Simulation summary

Compound; Symmetry; Functional; Harmonic phonon heat capacity at 298 K calculated with a machine-learned potential [J/(mol K)]
NbNiLaSrO6; P2_1/m, monoclinic; a learned potential, harmonic, at constant volume, without any electrons' part, on a structure that the potential relaxed and DFT didn't; 199